Calculated properties

compound & space group & theory & result \\
\hline
Ca$_{3}$LaGa$_{4}$ & P4/mmm, tetragonal & r²SCAN & E$_{form}$ -0.52 eV/atom \\
TlCr$_{3}$S$_{5}$ & C2/m, monoclinic & r²SCAN & Curie point temperature 91 K \\